Ba3P14 (P21/c, No. 14); AMSET without the carriers' screening of phonons (r²SCAN's bands fitted to HSE06's, with spin-orbit coupling); share of polar phonons in the pure crystal's scattering of holes at 900 K: 99 %; ratio of the best axis's peak power factor with holes at 900 K by AMSET to the worst axis's at that doping: 1.2; peak power factor with holes at 900 K by AMSET along the best axis: 1.4 μW/(cm K²); conductivity with 10¹⁹ holes per cm³ at 900 K by AMSET: 1 S/cm; mobility with 10¹⁹ holes per cm³ at 900 K by AMSET: 0.0 cm²/(V s)
Cd5Te4S (R3m); AMSET without the carriers' screening of phonons (r²SCAN's bands fitted to HSE06's, with spin-orbit coupling); share of polar phonons in the pure crystal's scattering of holes at 900 K: 91 %; ratio of the best axis's peak power factor with holes at 900 K by AMSET to the worst axis's at that doping: 6.6; peak power factor with holes at 900 K by AMSET along the best axis: 11.2 μW/(cm K²); conductivity with 10¹⁹ holes per cm³ at 900 K by AMSET: 20 S/cm; mobility with 10¹⁹ holes per cm³ at 900 K by AMSET: 12 cm²/(V s)